Simulation summary

Q: What does PBEsol give for double perovskite La2CrFeO6 (No. 148)?
A: The lattice parameter along the a axis is 5.520 Å and the unit cell dimension c is 13.20 Å.

Q: What does r²SCAN+rVV10 give for Be2Ru(CN)6 (No. 71)?
A: The ρ is 1.63 g/cm3, the ΔE vs. competing phases is 203 meV atom⁻¹ and the energy of cohesion is 6.11 eV per atom.

Task: estimate the r²SCAN+D4 result for C6HO6N3Br2 (No. 5).
Answer: formation energy per atom 0.0 eV per atom

Task: estimate the r²SCAN result for Pb2LuOsO6 (No. 14).
Answer: ρ 10.62 g/cm3, ΔE vs. competing phases 21 meV atom⁻¹ and energy of cohesion 5.39 eV per atom

Task: estimate the Quantum ESPRESSO (PBE, equivalent core) result for the Si(CH2)–Si dimer terminated by H2N (left) and H (right) at a strain of +1.5%.
Answer: N 1s XPS peak shift -0.06 eV, left-atom Si 2p core level shift 0.57 eV and 2p core-level shift (CLS) of the right-hand silicon atom 0.17 eV

Q: What does GW (G₀W₀@PBE) give for LiCaN (Pnma)?
A: The calculated band-gap energy is 2.1 eV.

Q: What does r²SCAN give for SrLaTiO4 (No. 63)?
A: The ρ is 5.83 g/cm3 and the density of states at the Fermi energy is 0.266 per eV per atom.

Q: What does revPBE+D3(BJ) give for NaAg2 (No. 227)?
A: The softest optical mode frequency at q = 0 (negative if unstable) is 49.94 cm⁻¹.